First-principles data

According to LAK, B2 RuZr has a cell volume (2 atoms) of 36.16 Å³.
At the r²SCAN+rVV10 level, NaS₂Tl₃ [Pmc2₁, No. 26] shows a volume of the conventional unit cell (Z = 2) of 320.6 Å³.